First-principles data

r²SCAN run on Ca2Ir3NiSi4 (P-4m2, #115) finished: L* value = 81, CIE a* = 5, b* (CIELAB color) = 10, chroma (C*_ab) = 11
r2SCAN+rVV10 run on BaO6V2 (C222, #21), (110) slab (remark: perhaps lowered by a distortion) finished: γ_surf = 0.7 J/m2